At the r²SCAN level, HfMnCo4 (space group F-43m) shows a cell volume of 307.9 Å³, a number of formula units Z of 4 and a volume per atom of 12.83 Å³.

According to LDA, BaSF (space group C2/m) has a unit cell volume (12 atoms) of 255.2 Å³ and a volume per atom of 21.27 Å³.